TlPaWO6 (space group Imma)
functional: r2SCAN
electron mass parallel to the a-axis: 0.67 m0
conduction-band effective mass along c: 0.96 m0
electron effective mass along the b axis: 1.8 m0

PdIr2Sc3 (space group #123)
functional: r2SCAN
shear modulus μ: 64.6 GPa
modulus of elasticity in tension: 170 GPa
Poisson ratio (ν): 0.32
D_calc: 10.2 g/cm3
bulk modulus B: 155 GPa
universal elastic anisotropy index: 0.26

tetragonal Ru2Si3 (space group P-4c2), electrons
functional: r2SCAN with spin–orbit coupling
remark: The undoped crystal's own electrons and holes change the coefficient by 10 μV/K or more up to 10¹⁸ per cm³ at 600 K and up to 10¹⁹ at 900 K, and the second set's often at heavier doping and lower temperature too. Those values, of which some even have their sign reversed, hang on the gap, and on giving electrons and holes the same relaxation time. HSE06 gives these bands a gap of 0.87 eV
Seebeck coefficient (1e+18 cm⁻³ doping, 300 K): -557 uV/K
Seebeck coefficient (1e+19 cm⁻³ doping, 300 K): -361 uV/K
Seebeck coefficient (1e+20 cm⁻³ doping, 300 K): -178 uV/K
Seebeck coefficient (1e+21 cm⁻³ doping, 300 K): -73 uV/K

molybdenum digermanide (MoGe2) (space group #62)
functional: r2SCAN
linear thermal expansion coefficient αa at 300 K: 8.1 ppm/K
linear thermal expansion coefficient αb at 300 K: 6.4 ppm/K
c-axis CTE at 300 K: 8.9 ppm/K

ordered LiZnAs0.25P0.75 (space group #8)
functional: PBEsol
remark: doubtful
static dielectric constant: 20.7

Cu4MnZr (space group #216)
functional: r2SCAN
shear modulus μ: 66.0 GPa
modulus of elasticity in tension: 171 GPa
Poisson ratio (ν): 0.29
D_calc: 8.01 g/cm3
bulk modulus B: 139 GPa
universal elastic anisotropy index: 0.06

V2FeNiSn2 (space group I-42d), (110) surface, 6.1 Å film
functional: PBEsol
remark: doubtful
mean NN distance: 2.376 Å
distance between the top and bottom atomic planes of the slab: 4.599 Å
closest atom–atom distance: 2.222 Å

CuYKBr5 (space group #15)
functional: r2SCAN+rVV10
electron density-of-states effective mass: 1.0 m0
effective conduction band density of states (300 K): 2.5e+19 cm⁻³
spacing of the two lowest CBs: 0.26 eV
mh: 6.7 m0
hole DOS effective mass: 8.2 m0
effective density of states in the valence band at 300 K: 5.9e+20 cm⁻³

Al2Lu3 (space group #136)
functional: r2SCAN
EFG Vzz (Al): 1.35 ×10²¹ V/m²
quadrupole asymmetry parameter for aluminum: 0.47
absolute value of eQV_zz/h at the aluminum nucleus: 4.77 MHz
highest-frequency Al NQR line: 1.38 MHz

Ni2Pb3O5 (space group #65)
functional: r2SCAN+rVV10
theoretical bandgap energy: 0.00 eV

MgSiAsP (space group I212121)
functional: PBEsol
remark: doubtful
average high-frequency dielectric constant: 9.549
zero-frequency electronic refractive index (directional average): 3.090

RhFe4 (space group #166)
functional: r2SCAN
worst-axis ρ0λ: 13.0 ×10⁻¹⁶ Ω m²
degree of transport spin polarisation: 60 %

BaYCuSi3 (space group Fmmm)
functional: r2SCAN
EFG Vzz (Ba): 6.10 ×10²¹ V/m²
quadrupole asymmetry parameter for barium: 0.16
absolute value of eQV_zz/h at the barium nucleus: 34.8 MHz
highest-frequency Ba NQR line: 17.5 MHz
EFG Vzz (Y): -2.05 ×10²¹ V/m²
quadrupole asymmetry parameter for yttrium: 0.22

PdSi2P3 (space group #44), neutral P-site vacancy (VP) (next to 1 Pd and 3 Si), simulation box of 30 atoms
functional: r2SCAN
mean outward displacement of first-shell atoms from the defect site: -0.216 Å
maximum host-atom displacement: 0.713 Å

C12H14CoN4O6 (space group #2)
functional: r2SCAN+rVV10
μ_Co: 2.61 μ_B

Na23Sb7S31 (space group #5)
functional: HSE06
theoretical lowest direct bandgap: 2.15 eV

W3Te2Se4 (space group P-6m2)
functional: r2SCAN with spin–orbit coupling
remark: The undoped crystal's own electrons and holes change the coefficient by 10 μV/K or more up to 10¹⁸ per cm³ at 600 K and up to 10¹⁹ at 900 K, and the second set's often at heavier doping and lower temperature too. Those values, of which some even have their sign reversed, hang on the gap, and on giving electrons and holes the same relaxation time. r2SCAN usually makes a gap too narrow. HSE06 gives these bands a gap of 0.77 eV
σ/τ (undoped, 300 K): 7.3e-05 ×10¹⁸ per Ω m s
σ/τ (undoped, 600 K): 0.032 ×10¹⁸ per Ω m s
σ/τ (undoped, 900 K): 0.31 ×10¹⁸ per Ω m s

Sb6Se6TeS2 (space group #8)
functional: MACE-MPA-0+D3(BJ) (machine-learned potential)
volume per atom: 26.4 Å^3/atom

Na2MnScS4 (space group P2/m)
functional: r2SCAN
EFG Vzz (Mn): 1.63 ×10²¹ V/m²
quadrupole asymmetry parameter for manganese: 0.33
absolute value of eQV_zz/h at the manganese nucleus: 13.0 MHz
highest-frequency Mn NQR line: 3.83 MHz
EFG Vzz (Sc): -1.39 ×10²¹ V/m²
quadrupole asymmetry parameter for scandium: 0.12

SiSe2 (space group C222)
functional: HSE06+D3(BJ)
theoretical bandgap energy: 1.66 eV
expt.: SiSe2 (phase not stated): band gap 2.4 eV

Sr2ZnPbTe4 (space group P2/m)
functional: r2SCAN
remark: doubtful
average high-frequency dielectric constant: 9.021
zero-frequency electronic refractive index (directional average): 3.003

AgCu5Pd6 (space group #65)
functional: r2SCAN
unscreened intraband plasma energy: 6.42 eV
smallest eigenvalue of the unscreened plasma frequency tensor: 6.10 eV
quasi-static Q_LSPR (−ε1/ε2) at 633 nm: 0.58
total solar absorptance of an opaque surface: 33 %
VLT (10 nm film): 30 %
width of the photon-energy range with hyperbolic dispersion: 0.00 eV

TaRhGe (space group F-43m)
functional: HSE06 with spin-orbit coupling where it matters, at 300 K
density of states effective mass for electrons mde with the HSE06 hybrid functional: 0.70 m0

a-Si–La–Mg–K–O (27 at.% Si, 4 at.% La, 2.9 at.% Mg, 2.2 at.% K and 64 at.% O)
functional: r2SCAN+rVV10
remark: a learned potential made the glass
specific heat capacity in the harmonic approximation at 100 K: 0.251 J/(g K)
specific heat capacity in the harmonic approximation at 150 K: 0.377 J/(g K)
specific heat capacity in the harmonic approximation at 200 K: 0.480 J/(g K)
specific heat capacity in the harmonic approximation at 250 K: 0.565 J/(g K)
specific heat capacity in the harmonic approximation at 300 K: 0.634 J/(g K)
specific heat capacity in the harmonic approximation at 400 K: 0.739 J/(g K)

Ga3AsS3 (space group #8)
functional: r2SCAN
largest linear electro-optic coefficient: 3.58 pm/V
largest product of the cubed refractive index and the Pockels coefficient: 58.3 pm/V
maximum n³r/ε with ε along the applied field: 6.38 pm/V

ordered In0.2Ga0.8P0.4As0.6 (space group #160)
functional: HSE06
theoretical bandgap energy: 1.41 eV

β-AlGaO3/β-Al0.5In0.5GaO3 heterostructure on a (010) β-Ga2O3 substrate
functional: a dielectric-dependent hybrid with spin–orbit coupling
remark: this method failed a lab check: barrier for holes
valence band offset Ev(β-AlGaO3) − Ev(β-Al0.5In0.5GaO3): -0.235 eV

DyGdSe2I2 (space group #25)
functional: r2SCAN+rVV10 shifted to the HSE06 gap
RI at 589 nm (along a): 2.47
nb(589 nm): 2.49
real part of the refractive index for E ∥ c at 589 nm: 2.34

AlGaN2(100) [wurtzite (11-20)]/MgTi2O5(110) heterojunction
functional: r2SCAN+rVV10 with HSE06 band edges
valence band offset Ev(AlGaN2) − Ev(MgTi2O5): 1.92 eV
conduction band offset Ec(AlGaN2) − Ec(MgTi2O5): 1.86 eV

Sc5AgTe8 (space group #216), T = 300 K
functional: r2SCAN+rVV10
κL: 1.9 W m⁻¹ K⁻¹
phonon thermal conductivity of the isotopically pure crystal: 2.0 W m⁻¹ K⁻¹
lattice contribution to the thermal conductivity with 100 nm grains: 1.2 W m⁻¹ K⁻¹
phonon thermal diffusivity: 1.5 mm²/s
volumetric heat capacity at constant volume: 1.27 MJ/(m³ K)
anharmonic phonon line width in % of frequency (heat-capacity-weighted average): 2.1

PtNa2O2 (space group #71)
functional: r2SCAN
mean phonon frequency ⟨ω⟩ for Na atoms: 208 cm^-1
mean phonon frequency ⟨ω⟩ for Pt atoms: 144 cm^-1
mean phonon frequency ⟨ω⟩ for O atoms: 446 cm^-1

PbSi3 (space group C2/m)
functional: PET-OMat-S (machine-learned potential)
volume per atom: 24.8 Å^3/atom